| compound | space group | theory | remark | result |
|---|---|---|---|---|
| V2CSn MAX phase | #194 | r²SCAN | - | unit cell volume (8 atoms) 107.9 Å³ |
| chalcopyrite AgInTe2 | - | r2SCAN+rVV10 | - | volume of the unit cell 536.2 Å³; number of atoms in the cell 16 |
| HgCdS2 | P63mc | Stillinger-Weber (force field) | - | cell volume V (8 atoms) 199.9 Å³; volume per atom 24.98 Å³ |
| RbAu4Te2 | #164 | r2SCAN+rVV10 | - | volume of the unit cell 197.8 Å³; number of atoms in the cell 7 |
| BaAl2O4 | #182 | MACE-MPA-0 (machine-learned potential) | - | conventional cell volume 216.7 Å³; number of formula units Z 2 |
| MgZn3S2Te2 | Pmm2 | HSE06 | - | volume of the conventional unit cell 200.1 Å³; number of formula units Z 1; volume per atom 25.01 Å³ |
| Co3Si | #63 | PBEsol | - | unit cell volume 165.3 Å³; number of formula units Z 4; volume per atom 10.33 Å³ |
| RuBi3 | Im-3 | r²SCAN | - | cell volume 916.2 Å³; number of atoms in the cell 32; volume per atom 28.63 Å³ |
| C7N2S2F5 | #15 | r2SCAN+rVV10 | - | cell volume V (Z = 8) 1655 Å³ |
| Nb4TiC3 | #194 | PET-MAD-S 1.6 (machine-learned potential) | - | cell volume V 213.3 Å³; number of atoms in the cell 16 |
| Ti2Co7 | #69 | r²SCAN | - | volume of the conventional unit cell 431.3 Å³; number of formula units Z 4 |
| C4H8N2O4 | C2/m | rVV10 | - | conventional cell volume (36 atoms) 334.1 Å³ |
| ordered Zn0.25Cd0.75S0.5Te0.5 | #42 | r²SCAN | - | cell volume V 906.9 Å³; number of atoms in the cell 32; volume per atom 28.34 Å³ |
| NiBF6 | #1 | r2SCAN+U | - | conventional cell volume 214.2 Å³; number of formula units Z 2 |
| hexagonal close-packed Ru | - | r2SCAN+rVV10 | - | conventional cell volume (2 atoms) 26.92 Å³; volume per atom 13.46 Å³ |
| GeS2 | #186 | HSE06+D3 | - | cell volume V (6 atoms) 112.5 Å³; volume per atom 18.75 Å³ |
| ilmenite-type CuVO3 | R-3 | PBEsol | - | unit cell volume (hexagonal axes) 292.1 Å³; number of formula units Z 6 |
| GeRu2O6 | #113 | r²SCAN | - | volume of the unit cell (18 atoms) 182.7 Å³ |
| CuAu2Zn | #123 | r²SCAN | - | cell volume V 60.12 Å³; number of atoms in the cell 4; volume per atom 15.03 Å³ |
| Cu6CrO8 | #200 | r2SCAN+U | - | cell volume V 157.8 Å³; number of atoms in the cell 15 |
| Cs2GeClBr5 | #107 | HSE06 | - | unit cell volume (Z = 2) 651.9 Å³ |
| AgAs2 | #58 | PET-OMAD-S (machine-learned potential) | doubtful: it relaxed to a cell whose proportions differ from the given one's by over 8% | unit cell volume 124.5 Å³; number of atoms in the cell 6 |
| Li2La3In4 | #12 | r²SCAN | - | volume of the unit cell 493.0 Å³; number of atoms in the cell 18 |
| Ca3La2N4 | #12 | r²SCAN | - | volume of the conventional unit cell 344.2 Å³; number of formula units Z 2; volume per atom 19.12 Å³ |